DFT results

Li2CuSbS4 (space group Pc) was studied in DFT (PBEsol), where its volume of the unit cell (Z = 2) equals 329.8 Å³.

cubic BaLa<sub>3</sub>Se<sub>3</sub>Sn (space group Pm-3m) was studied in r2SCAN+rVV10, where its volume of the unit cell equals 254.3 Å³ and its number of formula units Z equals 1.

Within DFT (PBEsol), NiPtBi2 (space group P-3m1) is found to have a volume of the unit cell (Z = 1) of 82.99 Å³ and a volume per atom of 20.75 Å³.

B1 zirconium monocarbide was studied in r2SCAN meta-GGA, where its volume of the unit cell (Z = 4) equals 104.6 Å³.